Calculated properties

We ran PBEsol+DMFT on monoclinic Mo2SiGe in P2/m and found that its electronic heat capacity coefficient γ is 8.780 mJ/(mol K²). When orthorhombic Ti3MoCo2Si2Ge in Imm2 is calculated with PBEsol+DMFT, the electronic heat capacity coefficient γ is 17.271 mJ/(mol K²). We ran PBEsol+DMFT on L12 TiPd3 (+1.2% biaxial strain in the (111) plane) and found that its electronic heat capacity coefficient γ is 4.108 mJ/(mol K²). When monoclinic Ru5NiSi6 in C2/m (-1% uniaxial strain along [010]) is calculated with PBEsol+DMFT, the electronic heat capacity coefficient γ is 16.90 mJ/(mol K²). When triclinic FeRh2Te4 in P-1 is calculated with PBEsol+DMFT, the electronic heat capacity coefficient γ is 32.634 mJ/(mol K²). We ran PBEsol+DMFT on hexagonal CoPdNi2 in P-6m2 and found that its electronic heat capacity coefficient γ is 81.48 mJ/(mol K²). We ran PBEsol+DMFT on monoclinic Ti4C2O (001) in C2/m (4.6 Å film) and found that its electronic heat capacity coefficient γ is 10.997 mJ/(mol K²). We ran PBEsol+DMFT on cubic RhCo7 in Fm-3m and found that its electronic heat capacity coefficient γ is 95.84 mJ/(mol K²). When monoclinic Pd3AgAuSn in Pm is calculated with PBEsol+DMFT, the electronic heat capacity coefficient γ is 2.958 mJ/(mol K²). When orthorhombic Ir2Ni in Cmmm is calculated with PBEsol+DMFT, the electronic heat capacity coefficient γ is 17.856 mJ/(mol K²). We ran PBEsol+DMFT on orthorhombic CoNi in Pmma (at 10 GPa) and found that its electronic heat capacity coefficient γ is 41.24 mJ/(mol K²). We ran PBEsol+DMFT on Zr2MnRh in P4/mmm and found that its electronic heat capacity coefficient γ is 3.068 mJ/(mol K²).